Computed values

r²SCAN50 run on monoclinic Cd2ZnO3 (Cc, monoclinic) finished: unit cell volume (Z = 4) = 340.1 Å³
PBEsol run on trigonal ScHf3C2S2 (P3m1, trigonal) finished: unit cell volume = 116.5 Å³, number of atoms in the cell = 8, volume per atom = 14.56 Å³